With HSE06 with spin–orbit coupling, we obtain for the MgS/In0.5Al0.5P interface, (110) orientation, at the in-plane lattice constant of GaAs a valence band offset ΔEv (positive if lower in the second layer) of -1.997 eV, a theoretical band gap Eg of the first layer of 4.532 eV and a theoretical band gap Eg of the second layer of 2.168 eV.
Calculations on Ge on As's site in Na3AsS3 in P213 with HSE06 yield an ε(0/1+) − Ev of 1.17 eV, an Ec − ε(0/1+) of 2.26 eV, an ε(1−/0) − Ev of 1.58 eV and an Ec − ε(1−/0) of 1.85 eV.
With SOGGA, we obtain for PtS in Fm-3m, #225 a DOS near EF (about ±0.2 eV) of 0.459 states/eV per atom, a Fermi-surface average of vF of 10.90 10⁵ m/s and a relative energy E_rel (reference: P42/mmc structure) of 376.8 meV atom⁻¹.
With r2SCAN, we obtain for LaNi6Ga6 in Immm, #71 an interband part of Im ε(ω) at a photon energy of 0.5 eV of 71, an interband part of Im ε(ω) at a photon energy of 0.75 eV of 48, an interband part of Im ε(ω) at a photon energy of 1 eV of 46, an interband part of Im ε(ω) at a photon energy of 1.25 eV of 31, an interband part of Im ε(ω) at a photon energy of 1.5 eV of 25 and an interband part of Im ε(ω) at a photon energy of 2 eV of 15.
With r2SCAN, we obtain for Y2CoAl3 in P63/mmc, #194 a plasma frequency of 2.32 eV, an RMS Fermi velocity of 2.73 ×10⁵ m/s, a product of electrical resistivity ρ and carrier mean free path λ of 27.4 ×10⁻¹⁶ Ω m², a minimum plasma frequency of 1.83 eV, a max. plasma freq. of 2.53 eV and a product of resistivity and electron mean free path along the most favourable axis of 23.7 ×10⁻¹⁶ Ω m².
With r2SCAN, we obtain for Ga6ON5 in R3m, #160 an elastic shear modulus of 100 GPa and a Young modulus of 255 GPa.
With r²SCAN+rVV10, we obtain for C15H11FO in Cc, #9 a ΔE(VB1–VB2) of 0.00 eV.
Calculations on 2H-YCuO2 with r2SCAN yield an elastic shear modulus of 36 GPa and a Young modulus of 100 GPa.
With r2SCAN, we obtain for La4Co2Cd3 in P2/m, #10 a plasma frequency of 2.17 eV, an RMS Fermi velocity of 2.52 ×10⁵ m/s, a product of electrical resistivity ρ and carrier mean free path λ of 28.6 ×10⁻¹⁶ Ω m², a minimum plasma frequency of 1.78 eV, a max. plasma freq. of 2.64 eV and a product of resistivity and electron mean free path along the most favourable axis of 19.4 ×10⁻¹⁶ Ω m².
Calculations on MnZr2S4 in Cm, #8 with r2SCAN yield a number of electrons in occupied 3d states per Mn atom of 5.5, an occupied Mn 3d band center relative to the Fermi level of -3.31 eV, a number of electrons in occupied 4d states per Zr atom of 2.8, a number of electrons in occupied 3p states per S atom of 4.7 and an occupied S 3p band center relative to the Fermi level of -4.41 eV.
With PBEsol, we obtain for ordered SrAgBiSe1.5S1.5 in Pm, #6 (superlattice period 1 + 1) a ΔHf of -0.9 eV/atom.
Calculations on an α-W(100)/orthorhombic CaCl2(010) stack with r²SCAN+rVV10 (remark: this method failed a lab check: work of separation) yield a work of separation per unit area of 0.83 J/m².
Calculations on Ni at the Cu position in Cu2BeSiSe4 in I-42m, #121 (under the most favorable growth conditions for the defect) with r²SCAN with HSE06 band edges (remark: further charges may be stable) yield a formation energy (charge +1, Fermi level at VBM) of 1.14 eV, a formation energy (charge 0, Fermi level at VBM) of 1.07 eV and a formation energy (charge -1, Fermi level at VBM) of 2.54 eV.
Calculations on HfFeP in P-62m, #189 with r2SCAN yield a compression modulus of 185 GPa.
Calculations on Ho3Cu4Sn4 in C2/m with r2SCAN yield a spectral reflectance R(λ) at 450 nm of 50 %, a spectral reflectance R(λ) at 550 nm of 49 %, a spectral reflectance R(λ) at 633 nm of 48 % and a spectral reflectance R(λ) at 650 nm of 48 %.
Calculations on HfTe3 in P21/m, #11 with r²SCAN+rVV10 yield a ΔHf of -0.7 eV/atom.
Calculations on Ca2CrN3 in P-1 (at 300 K) with r2SCAN yield a κ_lat (a axis) of 4.2 W/m·K, a phonon thermal conductivity along b of 6.1 W/m·K and a c-axis lattice thermal conductivity of 6.5 W/m·K.
With r2SCAN, we obtain for the Mg2NiRh5B2 (100) surface in P4/mbm, #127 (Rh termination above Mg) a work function of 4.1 eV.
With r²SCAN+U+rVV10, we obtain for RbCr2Cl6 in P-31m, #162 an electron effective mass mn* (density of states) of 12 m0, a conduction band effective density of states Nc at room temperature of 9.8e+20 cm⁻³, an energy difference from the first conduction band to the next with the same spin of 0.48 eV, an energy separation to the opposite-spin conduction band minimum of 2.15 eV, a hole mass of 19 m0 and a hole DOS mass mdh of 11 m0.
With r2SCAN, we obtain for YAlOSe2 in P4/nmm a lowest optical phonon frequency at Γ (imaginary shown as negative) of -144.5 cm^-1.
With r²SCAN with spin–orbit coupling, we obtain for Cs2KAl3F12 in R-3m, #166 a SOC-induced valence-band spin splitting of 0.00 meV, a valence-band spin-splitting constant of 0.00 eV Å, a CB spin splitting of 0.00 meV and a spin-splitting parameter α of the conduction band of 0.00 eV Å.
With r2SCAN, we obtain for ZrAgInGa in Pmmm, #47 a σ_abs/V for a small spherical nanoparticle in water at λ = 400–700 nm of 13 μm²/μm³ and a σ_abs/V for a small spherical nanoparticle in water at λ = 700–1350 nm of 6.1 μm²/μm³.
With HSE06 with spin–orbit coupling, we obtain for hole carriers in Mg3Al2N4 in C2/c, #15 a thermoelectric power at 600 K and a carrier density of 1e+18 cm⁻³ of 736 μV/K, a thermoelectric power at 600 K and a carrier density of 1e+19 cm⁻³ of 538 μV/K, a thermoelectric power at 600 K and a carrier density of 1e+20 cm⁻³ of 341 μV/K and a thermoelectric power at 600 K and a carrier density of 1e+21 cm⁻³ of 153 μV/K.
With r²SCAN with HSE06 band edges, we obtain for Fe at the Ga position in CdGa4As4S in R3m, #160 (Wyckoff position 3a (0, 0, 0.6)) a 0–0 transition energy for electron capture starting from charge state 0 of 0.72 eV, a reorganization energy for electron capture by the q = 0 defect of 0.16 eV, a ⟨ħω⟩ (e⁻ capture, initial q = 0) of 29 meV, a lower limit of the Huang-Rhys parameter for electron capture at q = 0 of 5.5, a classical electron capture barrier for charge state 0 of 0.49 eV and a peak emission energy Eem for electron capture at charge 0 (if radiative) of 0.56 eV.